Computed values

Q: What does PBEsol+DMFT at 600 K with a fixed double counting, paramagnetic give for vasilite (Pd16S7)?
A: The DMFT spectral gap in the paramagnetic state is 0.0 eV, the mass enhancement m*/m from DFT+DMFT is 1.11, the γ_DMFT per f.u. is 43.1 mJ/(mol K²), the maximum root-mean-square z component of the instantaneous local moment in DMFT is 0.80 Bohr magnetons and the largest dynamically screened local magnetic moment along a single axis in the paramagnetic phase (DMFT) is 0.10 Bohr magnetons.
Measurements on Pd16S7 (I-43m) find a band gap of 0 eV (cubic, a metal, no gap).

Q: What does r2SCAN give for Co4Sc3P4 in Immm?
A: The modulus of elasticity in shear is 116 GPa, the Young's modulus (Y) is 281 GPa, the Poisson ratio (ν) is 0.21, the density is 5.71 g/cm^3, the inverse volume compressibility is 163 GPa and the A^U is 0.08.

Q: What does r2SCAN give for Sn2Sc6O in Fm-3m?
A: The second-order elastic constant C11 is 123 GPa, the second-order elastic constant C12 is 66.3 GPa and the second-order elastic constant C44 is 63.9 GPa.

Task: estimate the r²SCAN+rVV10 shifted to the HSE06 gap result for C9H11N3O2 in Cc.
Answer: direct absorption onset at α = 1 μm⁻¹ 3.89 eV, theoretical offset of the absorption onset above the band gap 0.05 eV, direct absorption onset at α = 10 μm⁻¹ 3.89 eV, coefficient of direct absorption for 589 nm light 0.00 per μm and ideal solar cell efficiency for a 0.5 μm thick absorber with direct absorption only 0.1 %